Within DFT-HSE06, the Sr-La compound SrLa₇ [Immm] (remark: doubtful: it includes the strain energy of another functional's geometry) is found to have an enthalpy of formation of 0.05 eV atom⁻¹.

the titanium tungsten phosphide TiWP [Pmmn] was studied in vdW-DF-cx (remark: doubtful: it includes the strain energy of another functional's geometry), where its enthalpy of formation equals -0.65 eV atom⁻¹.

Within DFT-r2SCAN, Sn2Sb2Te2Se3 [P-3m1] is found to have an enthalpy of formation of -0.29 eV atom⁻¹.

the La-Ni-Ag compound LaNi₂Ag₃ [P6/mmm] was studied in r2SCAN+rVV10, where its enthalpy of formation equals -0.06 eV atom⁻¹.

Within DFT-r2SCAN, the silver sulfide AgS₂ [P2/c] is found to have an enthalpy of formation of -0.01 eV atom⁻¹.

Pt3AgZn6 [P21/m] was studied in DFT-r2SCAN, where its enthalpy of formation equals -0.39 eV atom⁻¹.

V2Al [I4/mmm] was studied in DFT-r2SCAN, where its enthalpy of formation equals -0.23 eV atom⁻¹.

the Cu-Al compound Cu₈Al [C2/m] was studied in DFT-r2SCAN (remark: doubtful: it includes the strain energy of another functional's geometry), where its enthalpy of formation equals -0.09 eV atom⁻¹.

Within DFT-r2SCAN, Nb20C15O4 [P2/m] is found to have an enthalpy of formation of -0.91 eV atom⁻¹.

Within DFT-r2SCAN, the manganese nickel silicide Mn₂Ni₃Si₃ [Pnma] (treated as non-magnetic) is found to have an enthalpy of formation of -0.26 eV atom⁻¹.

the lanthanum copper silicide LaCuSi [I4̄m2] was studied in vdW-DF2, where its enthalpy of formation equals -0.52 eV atom⁻¹.

Within r2SCAN+U, CrVO4-type VPO₄ [Cmcm] is found to have an enthalpy of formation of -2.57 eV atom⁻¹.